Calculated properties

[hybrid DFT (HSE06)] Sc3AsTe3 in I4_132, No. 214: calculated bandgap = 0.0 eV
[HSE06 with spin–orbit coupling] BaP10 in Cmc21: Seebeck coefficient S_b of the undoped material at 900 K = -313 μV/K
[r2SCAN+U] AlFeCu2Sr2O7 in Ima2, No. 46: net spin moment = 0.0 Bohr magnetons per atom
[DFT (r2SCAN)] amorphous Fe62B29C9 (at.%) (remark: a learned potential made the glass): phonon heat capacity C_v(100 K) in the harmonic approximation = 0.225 J/(g K), phonon heat capacity C_v(150 K) in the harmonic approximation = 0.340 J/(g K), phonon heat capacity C_v(200 K) in the harmonic approximation = 0.419 J/(g K), phonon heat capacity C_v(250 K) in the harmonic approximation = 0.475 J/(g K), phonon heat capacity C_v(300 K) in the harmonic approximation = 0.513 J/(g K), phonon heat capacity C_v(400 K) in the harmonic approximation = 0.561 J/(g K)
[DFT (r2SCAN)] Ga2CuNi2 in P4/mbm, No. 127: E_f = -0.2 eV per atom
[DFT (r2SCAN)] Hf4CuS8 in F-43m, No. 216: E_f = -1.7 eV per atom
[DFT (LDA)] AlGa3In3P7 in R3m, No. 160: hole effective mass (harmonic mean over directions) = 0.223 m_e
[DFT (r2SCAN)] Ni8SbP2 in C2/m, No. 12: principal component of the electric field gradient at the antimony site = 11.7 ×10²¹ V/m², quadrupole asymmetry parameter for antimony = 0.27, Sb NQCC (absolute value) = 154 MHz, max. NQR freq. (Sb) = 45.4 MHz, principal component of the electric field gradient at the phosphorus site = -1.65 ×10²¹ V/m², quadrupole asymmetry parameter for phosphorus = 0.55